DFT results

compound; symmetry; method; result
RaAg2GeSe4; I222; DFT-HSE06; "computed least direct gap 1.10 eV; computed band gap with spin-orbit coupling 1.10 eV; computed least direct gap with spin-orbit coupling 1.10 eV"
BaTi4O9; Pmmn; B3LYP; computed least direct gap 4.91 eV
magnesium hafnate; Pnma; DFT-HSE06; "computed least direct gap 6.09 eV; computed band gap with spin-orbit coupling 6.08 eV; computed least direct gap with spin-orbit coupling 6.08 eV"
Hf4Zr6Co9AuSn2Bi8; P-4; DFT-r2SCAN; computed least direct gap 1.11 eV
C12H13N3O; P-1; DFT-HSE06; "computed least direct gap 3.97 eV; computed band gap with spin-orbit coupling 3.94 eV"
LaAl7V6O18; R-3; DFT-HSE06; "computed least direct gap 3.45 eV; density 4.97 g/cm³; energy above competing phases 108 meV/atom"
BaZr2F10; C2/c; DFT-HSE06; "computed least direct gap 8.30 eV; computed band gap with spin-orbit coupling 8.29 eV"
C6H10Cl2N4; P21/c; DFT-HSE06; "computed least direct gap 1.77 eV; computed band gap with spin-orbit coupling 1.77 eV"
CdIn2GeN4; I-42m; DFT-HSE06; "computed least direct gap 1.15 eV; computed band gap with spin-orbit coupling 1.15 eV"
MnSbO4; Cmmm; DFT-HSE06; "computed least direct gap 3.45 eV; computed band gap with spin-orbit coupling 3.36 eV"
ordered K0.5Na0.5MgP; P4mm; DFT-HSE06; "computed least direct gap 2.19 eV; computed band gap with spin-orbit coupling 2.17 eV"
NaClF2; P63/mmc; DFT-HSE06; "computed least direct gap 4.20 eV; computed band gap with spin-orbit coupling 4.16 eV"